Calculated properties

1. Br3Cl3Cu2Fr2 (No. 166): r2SCAN meta-GGA unit cell volume (hexagonal axes) 804.2 Å³, number of formula units Z 3
2. Au4Ba2BiCa2Sb3 (No. 8): SevenNet-0 (machine-learned potential) unit cell volume 706.5 Å³, number of formula units Z 2
3. MoSi2Ti2 (No. 12): r2SCAN+SOC unit cell volume 147.2 Å³, number of formula units Z 2
4. Eu2CH2 (No. 164): r2SCAN meta-GGA unit cell volume 79.45 Å³, number of formula units Z 1, volume per atom 15.89 Å³
5. TiSi2C3 (P3m1): r2SCAN meta-GGA unit cell volume 67.43 Å³, number of atoms in the cell 6, volume per atom 11.24 Å³
6. CSTa2 (No. 166): DFT (PBEsol) unit cell volume (hexagonal axes) 161.6 Å³, number of formula units Z 3
7. CaPbS2 (No. 123): r2SCAN meta-GGA unit cell volume 100.6 Å³, number of atoms in the cell 4, volume per atom 25.14 Å³
8. thenardite (Na2SO4) (Fddd): DFT-LDA unit cell volume (56 atoms) 661.9 Å³
9. GaIn4P3Sb2 (No. 44): PET-MAD-S 1.6 (machine-learned potential) unit cell volume 559.7 Å³, number of formula units Z 2
10. Cr2Ni5Rh (No. 139): OFR2 unit cell volume 179.4 Å³, number of formula units Z 2
11. C3PdSr2 (No. 156): r2SCAN meta-GGA unit cell volume (12 atoms) 252.5 Å³
12. NbS2V (No. 164): DFT (PBE) unit cell volume (Z = 1) 58.52 Å³
13. ClRb (No. 194): MS2 unit cell volume 179.1 Å³, number of atoms in the cell 4
14. GaIn2O6Sc (No. 146): SevenNet-l3i5+D3(BJ) (machine-learned potential) unit cell volume (hexagonal axes, Z = 3) 356.7 Å³, volume per atom 11.89 Å³
15. CdP2Si chalcopyrite: DFT (PBEsol) unit cell volume 335.0 Å³, number of formula units Z 4
16. layered CoLiO2 (No. 166): DFT (PBE) unit cell volume (hexagonal axes, 12 atoms) 98.26 Å³
17. L12-ordered CoPt3: r2SCAN meta-GGA (remark: doubtful: the run may have ended in a false, metastable or unconverged electronic or spin state) unit cell volume (4 atoms) 57.66 Å³
18. Heusler GaNi2Ti: PBE+D3 unit cell volume 197.0 Å³, number of atoms in the cell 16
19. Ga2NiPt5 (No. 139): r2SCAN meta-GGA unit cell volume 230.9 Å³, number of formula units Z 2
20. bcc Nb: optB86b-vdW unit cell volume (2 atoms) 35.41 Å³, volume per atom 17.70 Å³
21. ZnAl2Se4 (I-42m): DFT (PBEsol) unit cell volume (Z = 2) 327.3 Å³, volume per atom 23.38 Å³
22. AlGa3O4 (C2): DFT (PBEsol) unit cell volume (16 atoms) 211.9 Å³
23. InN2Sc (No. 123): r2SCAN meta-GGA unit cell volume 48.48 Å³, number of formula units Z 1, volume per atom 12.12 Å³
24. RbLiAl2Cl8 (R-3): r2SCAN+rVV10 unit cell volume (hexagonal axes) 896.0 Å³, number of formula units Z 3
25. HfZrNi4Al2 (P-6m2): BLYP unit cell volume 121.4 Å³, number of formula units Z 1
26. AgGaS2 (No. 156): DFT (PBEsol) unit cell volume (Z = 1) 73.42 Å³, volume per atom 18.35 Å³
27. ordered Cs0.5Rb0.5Ag3Te1.5S0.5 (No. 8): MACE-MPA-0 (machine-learned potential) unit cell volume (24 atoms) 898.1 Å³
28. GeTe2 (No. 164): r2SCAN+D4 unit cell volume 81.63 Å³, number of formula units Z 1
29. As3SeZr2 (No. 99): DFT (PBEsol) unit cell volume 113.5 Å³, number of atoms in the cell 6
30. CoNbO3 (No. 148): DFT (PBEsol) (remark: not the ground state) unit cell volume (hexagonal axes, Z = 6) 317.3 Å³
31. pyrite-type O2Si (No. 205): AM05 unit cell volume 88.16 Å³, number of atoms in the cell 12, volume per atom 7.347 Å³
32. delta-O5PV: PET-MAD-S 1.6 (machine-learned potential) unit cell volume 727.7 Å³, number of formula units Z 8